{"formula": "Rh3CaC", "sg": "Pm-3m, cubic", "xc": "r2SCAN", "enthalpy of formation [eV per atom]": -0.29}
{"formula": "YInF6", "sg": "R-3", "xc": "LDA", "remark": "doubtful: it relaxed to a cell whose proportions differ from the given one's by over 8%", "enthalpy of formation [eV per atom]": -3.68}